r2SCAN predicts that the La-Zn-Al compound La2ZnAl7 in P-4m2, No. 115 has an interband imaginary permittivity ε″ at 3 eV of 19 and an interband imaginary permittivity ε″ at 5 eV of 7.1. r2SCAN gives the Ca-Cd compound CaCd2 in P6_3/mmc, No. 194 an interband imaginary permittivity ε″ at 3 eV of 4.9 and an interband imaginary permittivity ε″ at 5 eV of 4.2. r2SCAN gives the Y-In-Sn compound Y2InSn in Amm2, No. 38 an interband imaginary permittivity ε″ at 3 eV of 12 and an interband imaginary permittivity ε″ at 5 eV of 12. r²SCAN+rVV10 gives Sr4TlSb3O in I4/mcm an interband imaginary permittivity ε″ at 0.5 eV of 8.2, an interband imaginary permittivity ε″ at 0.75 eV of 4.4, an interband imaginary permittivity ε″ at 1 eV of 5.6, an interband imaginary permittivity ε″ at 1.25 eV of 5.7, an interband imaginary permittivity ε″ at 1.5 eV of 8.3 and an interband imaginary permittivity ε″ at 2 eV of 13.